Calculated properties

* Cd3 Pb1 Se4 (space group Cm, #8): PET-MAD-S 1.6 (machine-learned potential) bulk modulus B 31 GPa
* O4 Pd1 Y2 (space group Pbca, #61): r2SCAN+SOC magnitude of the valence-band spin splitting 0.00 meV, spin-splitting parameter α of the valence band 0.00 eV Å, spin splitting of the conduction band 0.00 meV, spin-splitting coefficient αCB 0.00 eV Å
* B4 Ca2 Ir4 Pt1 (space group Fmmm, #69): r2SCAN meta-GGA rigidity modulus 108 GPa, E 273 GPa, Poisson's ratio ν 0.27, crystallographic density Dx 11.8 g/cm^3, B 192 GPa, elastic anisotropy (universal index) 0.33
* Mg2P2Se6 (space group R-3), at 300 K: r2SCAN+rVV10 median free path ℓ of the phonons that carry heat 54 nm, κ-weighted median phonon speed 2.4 km/s, median heat-carrier lifetime 18 ps
* Ag3 As2 In1 O8 (space group C2/m, #12): r2SCAN+SOC (remark: The undoped crystal's own electrons and holes change the coefficient by 10 μV/K or more up to 10¹⁸ per cm³ at 600 K and up to 10¹⁹ at 900 K, and the second set's often at heavier doping and lower temperature too. Those values, of which some even have their sign reversed, hang on the gap, and on giving electrons and holes the same relaxation time. r2SCAN usually makes a gap too narrow. HSE06 gives these bands a gap of 2.00 eV) undoped electrical conductivity over relaxation time at 600 K 0.0046 ×10¹⁸ per Ω m s, undoped electrical conductivity over relaxation time at 900 K 0.11 ×10¹⁸ per Ω m s
* H5 Pa2 (space group Ibam, #72): r2SCAN meta-GGA average Pa Bader charge 1.64 e, average H Bader charge -0.66 e
* Mn1 Sb1 Te4 (space group C2/m, #12): HSE06 hybrid DFT theoretical VBM–CBM gap 0.00 eV
* Ca1 Cl4 Na1 Tl1 (space group Imma, #74): r2SCAN+rVV10 avg. Bader vol. (Na) 10.0 Å3, avg. Bader vol. (Tl) 32.6 Å3, avg. Bader vol. (Ca) 13.2 Å3, avg. Bader vol. (Cl) 35.9 Å3